First-principles data

Task: estimate the r2SCAN+rVV10 result for Mg2MnSe3 [Imm2, No. 44].
Answer: nearest-neighbour Mn–Se distance 2.53 angstrom and nearest-neighbour Mg–Se distance 2.56 angstrom

Q: What does r2SCAN+rVV10 shifted to the HSE06 gap give for Rb2PdSb2 [Cmcm]?
A: The refractive index for 589 nm light polarised parallel to the a-axis is 3.07, the refractive index along the b axis at 589 nm is 3.92 and the refractive index nc at 589 nm is 4.36.

Task: estimate the r2SCAN shifted to the HSE06 gap result for YCu4Au3O12 [Im-3, No. 204].
Answer: direct absorption coefficient at 589 nm 0.039 per μm and maximum theoretical PV efficiency for a 0.5-micrometer-thick absorber (direct absorption only) 17.6 %

Q: What does r²SCAN give for Sc2CoNiGa10 [P4/mmm, No. 123]?
A: The wavelength of the dip in R(λ) is 740 nm and the reflectance at the dip minimum is 55 %.

Q: What does r²SCAN give for a hydrogen interstitial adjacent to an aluminum-on-silicon substitution in 4H-silicon carbide [P63mc, No. 186]?
A: The metastable (−/2−) double acceptor level above the valence band is 1.30 eV.

Task: estimate the r2SCAN+rVV10 with HSE06 band edges result for Mn on Sr's site in SrAu2S2 [I41/amd].
Answer: (+/0) donor level above the valence band 0.27 eV and (+/0) donor level below the conduction band 2.15 eV

Q: What does r2SCAN with HSE06 band edges give for a fluorine-on-oxygen substitution in SrWON2 [P1, No. 1] (site 1a: 0.49 0.0 0.04) (remark: further charges may be stable)?
A: The (+/−) transition level above the valence band is 1.31 eV.

Q: What does r2SCAN+U give for CuMnFeO4 [P4122, No. 91]?
A: The ΔHf is -1.5 eV per atom.